First-principles data

NbPd4Pt4 (space group I4/mmm); MS2; mass per unit volume 16.05 g/cm^3; electronic DOS g(E_F) 0.99 per eV per atom
Zr5S6Te4 (space group P3m1); r2SCAN+D3(BJ); mass per unit volume 4.948 g/cm^3; mean nearest-neighbor separation 2.652 Å; a 3.790 Å; length of lattice vector c 31.27 Å; average distance from the Zr site to its first coordination shell 2.562 Å
rhenium mononitride (ReN) (space group P63/mmc); DFT-r2SCAN; mass per unit volume 15.74 g/cm^3; E_hull (compound itself excluded from the hull) 59 meV per atom; E_coh 6.18 eV/atom; electronic DOS g(E_F) 0.28 per eV per atom
CaPd2O2(SeO4) (space group P-1); DFT-r2SCAN; mass per unit volume 5.20 g/cm^3; E_hull (compound itself excluded from the hull) 84 meV per atom; E_coh 4.23 eV/atom; electronic DOS g(E_F) 0.06 per eV per atom
BaSr7Mo8O24 (space group P2); r2SCAN+U; mass per unit volume 6.10 g/cm^3
MnFe7 (space group Im-3m); DFT-r2SCAN; mass per unit volume 7.64 g/cm^3
rutile tantalum dioxide (space group P42/mnm); r2SCAN+rVV10; mass per unit volume 10.12 g/cm^3; E_hull (compound itself excluded from the hull) 84 meV per atom; E_coh 7.53 eV/atom; electronic DOS g(E_F) 0.37 per eV per atom; vs observed: density 10 g/cm³ (tetragonal, 298 K)
a-AsSe (atomic ratio As:Se = 22:78); r2SCAN+rVV10 (remark: a learned potential made the glass); dens. 4.29 g/cm^3
NiGaSbS4 (space group Pmc21); r2SCAN+rVV10; mass per unit volume 4.05 g/cm^3; E_hull (compound itself excluded from the hull) 189 meV per atom; E_coh 3.66 eV/atom
Ga2Si (space group P2/c); DFT-r2SCAN; mass per unit volume 4.72 g/cm^3; E_hull (compound itself excluded from the hull) 22 meV per atom; E_coh 3.43 eV/atom; electronic DOS g(E_F) 0.11 per eV per atom
CsLaNb2O7 (space group Pmc21); DFT-r2SCAN; mass per unit volume 5.50 g/cm^3; E_hull (compound itself excluded from the hull) 2 meV per atom; E_coh 6.50 eV/atom
Sr2IrO5 (space group Pnma); r2SCAN+rVV10; mass per unit volume 6.97 g/cm^3; E_hull (compound itself excluded from the hull) 4 meV per atom; E_coh 5.34 eV/atom